First-principles data

Compound, Space group, Functional, Result
D022 Ni3V, #139, rev-vdW-DF2, spin magnetic moment of V 0.00 Bohr magnetons; spin magnetic moment of Ni 0.00 Bohr magnetons
BaV6O11, P63/mmc, BLYP, spin magnetic moment of V 1.34 Bohr magnetons